First-principles data

With r²SCAN, we obtain for orthorhombic BaMo2O5(SeO3)2 (Cmc21, no. 36) an upper limit of the energy barrier to polarisation reversal of 285 meV/atom, a polar double-well depth (upper bound) of 180 meV/atom, an upper limit of the intrinsic coercive field of 350 MV/cm and an energy of the nonpolar reference structure relative to the polar phase of 180 meV/atom.
Calculations on hexagonal Dy3CuGeS7 (P63, no. 173) with r²SCAN (remark: 4f levels left out) yield an upper limit of the energy barrier to polarisation reversal of 289 meV/atom, a polar double-well depth (upper bound) of 250 meV/atom, an upper limit of the intrinsic coercive field of 239 MV/cm and an energy of the nonpolar reference structure relative to the polar phase of 250 meV/atom.